Ba2CaMgAl2F14 [C2/c], (001) surface, ending in F over F and BaAlF, from the bulk band edges by DFT-r2SCAN → surface electron affinity 0.6 eV
Y12Fe2In3 [I4/mmm] by DFT-r2SCAN → bulk modulus 50 GPa